Crystal & Symmetry & Theory & Energy of formation [eV/atom] \\
\hline
Zn2RuLa & P21/m & DFT-r2SCAN & -0.32 \\
CdMgBr4 & C2/m & DFT-HSE06 & -1.33 \\
Sc3ZrNi2 & P4/mmm & DFT-PBEsol & -0.32 \\
CoZnB & P4/nmm & PET-OMat-S (machine-learned potential) & -0.05 \\
Ga3PAs2 & Imm2 & DFT-PBEsol & -0.34 \\
C7H5IO & P21/c & r2SCAN+rVV10 & -0.06 \\
GaAl3SiO8 & Cm & DFT-r2SCAN & -2.94 \\
Pb2BaBrF5 & P4/nmm & DFT-r2SCAN & -2.90 \\
Zn8Cu4Y & I4/mmm & DFT-r2SCAN & -0.23 \\
YCaNa3S4 & P-43m & PET-OMat-S (machine-learned potential) & -1.36 \\
CuAuRb2Se2 & C2/m & DFT (LDA) & -0.67 \\
ZrCu2TeSeS & C2/m & DFT-r2SCAN & -0.82 \\